1. MgS (R3m), at 600 K: r2SCAN meta-GGA grain-interior phonon thermal conductivity parallel to a at 100 nm grain size 9.9 W/m-K, b-axis κ$_{ph}$ within one 100 nm crystallite 9.9 W/m-K, lattice thermal conductivity along the c axis within a single 100 nm grain 8.8 W/m-K
2. monoclinic Ca$_6$Bi$_2$AsP (P2$_1$/c, #14), at a temperature of 300 K: r²SCAN+rVV10 grain-interior phonon thermal conductivity parallel to a at 100 nm grain size 0.70 W/m-K, b-axis κ$_{ph}$ within one 100 nm crystallite 0.74 W/m-K, lattice thermal conductivity along the c axis within a single 100 nm grain 0.78 W/m-K
3. PbTa4O11 (R32), at 300 K: r2SCAN meta-GGA grain-interior phonon thermal conductivity parallel to a at 100 nm grain size 1.4 W/m-K, b-axis κ$_{ph}$ within one 100 nm crystallite 1.4 W/m-K, lattice thermal conductivity along the c axis within a single 100 nm grain 2.1 W/m-K
4. orthorhombic NaCdPO$_4$ (Pnma, #62), at a temperature of 300 K: r2SCAN meta-GGA grain-interior phonon thermal conductivity parallel to a at 100 nm grain size 1.6 W/m-K, b-axis κ$_{ph}$ within one 100 nm crystallite 2.6 W/m-K, lattice thermal conductivity along the c axis within a single 100 nm grain 2.1 W/m-K
5. melilite-type Y$_2$Be$_2$SiO$_7$, at a temperature of 600 K: r2SCAN meta-GGA grain-interior phonon thermal conductivity parallel to a at 100 nm grain size 3.5 W/m-K, b-axis κ$_{ph}$ within one 100 nm crystallite 3.5 W/m-K, lattice thermal conductivity along the c axis within a single 100 nm grain 2.6 W/m-K
6. K2B2S7 (C2/c), at 600 K: r2SCAN meta-GGA grain-interior phonon thermal conductivity parallel to a at 100 nm grain size 0.71 W/m-K, b-axis κ$_{ph}$ within one 100 nm crystallite 0.40 W/m-K, lattice thermal conductivity along the c axis within a single 100 nm grain 0.51 W/m-K
7. tetragonal MgZnGeO$_4$ (P4$_1$22, #91), at a temperature of 600 K: r2SCAN meta-GGA grain-interior phonon thermal conductivity parallel to a at 100 nm grain size 5.0 W/m-K, b-axis κ$_{ph}$ within one 100 nm crystallite 5.0 W/m-K, lattice thermal conductivity along the c axis within a single 100 nm grain 5.6 W/m-K
8. triclinic ZnGa$_2$Te$_3$S (P1, #1), at a temperature of 600 K: r²SCAN+rVV10 grain-interior phonon thermal conductivity parallel to a at 100 nm grain size 1.9 W/m-K, b-axis κ$_{ph}$ within one 100 nm crystallite 1.9 W/m-K, lattice thermal conductivity along the c axis within a single 100 nm grain 2.2 W/m-K